First-principles data

1. B4 magnesium selenide, biaxially strained by -2.4% in the (101̄0) plane: DFT-LDA calculated Eg^dir 2.401 eV; vs experiment: unstrained MgSe (zinc blende, F-43m): band gap = 4.05 eV (300 K)
2. triclinic Bi₂SnSe₅ in P1, triclinic: HSE06+D3(BJ) calculated Eg^dir 1.837 eV
3. rhombohedral Bi₆O₈S in R3̄, rhombohedral: DFT (PBEsol) calculated Eg^dir 2.045 eV
4. rhombohedral HgHfBr₆ in R3̄, rhombohedral, with the lattice vectors of HgHfCl₆: r2SCAN0 calculated Eg^dir 3.636 eV